DFT results

Crystal & Space group & Theory & Surface ionisation potential from a semi-local functional [eV] & E_vac − E_CBM (semilocal DFT) [eV] \\
\hline
K₂CdGeS₄ (1 0 0) surface & I4̄2m & r2SCAN+rVV10 & 6.39 & 3.40 \\